First-principles data

Ca5VO6 in C2/m by r²SCAN+U => linear thermal expansion coefficient αa at 300 K 10.9 ×10⁻⁶ K⁻¹, thermal expansion coefficient along the b axis at 300 K 11.6 ×10⁻⁶ K⁻¹, linear thermal expansion coefficient along the c axis at 300 K 10.7 ×10⁻⁶ K⁻¹
SnMoO2 in P2/c by r²SCAN+U+rVV10 => linear thermal expansion coefficient αa at 300 K 5.8 ×10⁻⁶ K⁻¹, thermal expansion coefficient along the b axis at 300 K 0.4 ×10⁻⁶ K⁻¹, linear thermal expansion coefficient along the c axis at 300 K 13.0 ×10⁻⁶ K⁻¹
Mn5SiB2 in I4/mcm by r2SCAN meta-GGA => linear thermal expansion coefficient αa at 300 K 9.7 ×10⁻⁶ K⁻¹, thermal expansion coefficient along the b axis at 300 K 9.7 ×10⁻⁶ K⁻¹, linear thermal expansion coefficient along the c axis at 300 K 13.1 ×10⁻⁶ K⁻¹
CuCd2GaTe4 in I-42m by r²SCAN+rVV10 => linear thermal expansion coefficient αa at 300 K 9.1 ×10⁻⁶ K⁻¹, thermal expansion coefficient along the b axis at 300 K 9.1 ×10⁻⁶ K⁻¹, linear thermal expansion coefficient along the c axis at 300 K 4.7 ×10⁻⁶ K⁻¹
orthorhombic GeS in Pnma by r²SCAN+rVV10 => linear thermal expansion coefficient αa at 300 K 12.8 ×10⁻⁶ K⁻¹, thermal expansion coefficient along the b axis at 300 K 11.4 ×10⁻⁶ K⁻¹, linear thermal expansion coefficient along the c axis at 300 K 8.9 ×10⁻⁶ K⁻¹